First-principles data

* CsTaW3O12 in P213: PBEsol net magnetic moment per f.u. 0.00 Bohr magnetons
* Co5Pd in P-3m1, trigonal: r2SCAN magnetic moment per formula unit 9.55 μB
* Sr5Ca3Nb8Si4O28 in P1, triclinic: r2SCAN net magnetic moment 0.00 μB per formula unit
* rhombohedral CrCl3 in R-3: RPBE total magnetic moment 3.0 μB per formula unit
* CeSn3 in Pm-3m, cubic: r²SCAN+rVV10 (remark: in its own antiferromagnetic order) magnetic moment 0.00 μB/formula unit
* RhCu in P63/mmc, hexagonal: PBEsol (remark: doubtful) total spin moment 0.00 μB/formula unit
* GdRhP in I41md, tetragonal: HSE12s (remark: other calculations of this phase find no net moment) total spin moment 7.10 μB/formula unit
* Ca2MnPt2 in Immm, orthorhombic: r2SCAN magnetic moment 0.00 μB/formula unit
* BN in R3m: HSE06+D3 net moment 0.00 μB/formula unit
* Ba3PtO4 in I4/mmm, tetragonal: r2SCAN magnetic moment 0.00 μB per formula unit
* spinel CdFe2O4 in Fd-3m: PBE (remark: doubtful; other calculations of this phase find no net moment) total magnetic moment 9.90 μB per formula unit
* KSr2GdSn12O16 in P3, trigonal: r2SCAN (remark: the magnetic order is undecided) net magnetic moment per f.u. 7.00 Bohr magnetons